Q: What does GGA-PBEsol give for orthorhombic In$_2$PbP$_2$ in Cmcm, #63?
A: The cell volume V (Z = 4) is 485.0 Å³.

Task: estimate the HSE result for Mn2PtCu in F222 (remark: not the ground state).
Answer: cell volume V 239.3 Å³ and number of formula units Z 4

Q: What does r²SCAN give for cubic Mn$_2$FeCo$_3$Si$_2$ in Pn-3m, #224?
A: The cell volume V is 173.0 Å³ and the number of formula units Z is 2.

Q: What does PET-MAD-S 1.6 (machine-learned potential) give for FrGe2F5 in I4/mmm?
A: The cell volume V is 281.7 Å³ and the number of formula units Z is 2.

Q: What does LDA give for hexagonal boron phosphide (BP) in P6$_3$/mmc, #194?
A: The cell volume V (Z = 2) is 39.88 Å³.

Task: estimate the HSE result for orthorhombic HfNbTa$_2$Ge$_2$ in Cmcm, #63.
Answer: cell volume V 424.7 Å³ and number of atoms in the cell 24

Q: What does r²SCAN give for Zn5Te4S in R3m?
A: The cell volume V (hexagonal axes) is 801.6 Å³, the number of formula units Z is 3 and the volume per atom is 26.72 Å³.

Q: What does WC give for hexagonal tungsten carbide in P-6m2, #187?
A: The cell volume V is 20.66 Å³, the number of formula units Z is 1 and the volume per atom is 10.33 Å³.

Q: What does GGA-PBEsol give for tetragonal SrAg$_4$ in I4/mmm, #139?
A: The cell volume V is 223.1 Å³ and the number of formula units Z is 2.

Q: What does rev-vdW-DF2 give for rhombohedral GeSi$_3$C$_6$ in R3m, #160?
A: The cell volume V (hexagonal axes) is 305.0 Å³, the number of formula units Z is 3 and the volume per atom is 10.17 Å³.

Task: estimate the r²SCAN result for Na2BeGeS4 in I-4.
Answer: cell volume V (Z = 2) 331.2 Å³

Q: What does r²SCAN+U give for monoclinic Li$_2$NiO$_3$ in C2/m, #12?
A: The cell volume V (Z = 4) is 188.9 Å³ and the volume per atom is 7.870 Å³.

Q: What does GGA-PBEsol give for orthorhombic TaRu in Pnma, #62?
A: The cell volume V is 125.4 Å³ and the number of formula units Z is 4.

Task: estimate the SevenNet-0 (machine-learned potential) result for tetragonal LaScS$_2$ in P4/mmm, #123.
Answer: cell volume V 87.92 Å³ and number of atoms in the cell 4

Q: What does HSE give for marcasite-type ruthenium diphosphide in Pnnm, #58?
A: The cell volume V is 85.62 Å³, the number of atoms in the cell is 6 and the volume per atom is 14.27 Å³.

Q: What does LAK give for cesium silver indium chloride double perovskite in Fm-3m, #225?
A: The cell volume V is 1188 Å³, the number of formula units Z is 4 and the volume per atom is 29.70 Å³.

Task: estimate the r²SCAN+rVV10 result for hexagonal NaNb$_3$Se$_6$ in P-62m, #189.
Answer: cell volume V 239.8 Å³ and number of atoms in the cell 10

Q: What does r²SCAN give for monoclinic Ba$_4$Ta$_2$Se$_9$ in C2/c, #15?
A: The cell volume V (60 atoms) is 1901 Å³.

Q: What does r²SCAN+rVV10 give for monoclinic Tl$_6$Se$_3$I in P2$_1$/m, #11?
A: The cell volume V is 660.2 Å³ and the number of formula units Z is 2.

Task: estimate the r²SCAN result for monoclinic Na$_2$AcScSe$_4$ in P2/m, #10.
Answer: cell volume V 215.6 Å³ and number of formula units Z 1

Task: estimate the r²SCAN result for rhombohedral Sc$_2$InGaO$_6$ in R-3, #148.
Answer: cell volume V (hexagonal axes, 30 atoms) 364.2 Å³

Task: estimate the r²SCAN result for rhombohedral Zr$_5$C$_4$ in R-3m, #166.
Answer: cell volume V (hexagonal axes) 393.1 Å³ and number of formula units Z 3

Task: estimate the r²SCAN+rVV10 result for rhombohedral Ca$_3$Ge$_2$O$_4$Te$_3$ in R3m, #160.
Answer: cell volume V (hexagonal axes, 36 atoms) 742.7 Å³

Task: estimate the LDA result for trigonal InSbSe$_2$Te in P3m1, #156.
Answer: cell volume V 132.2 Å³ and number of atoms in the cell 5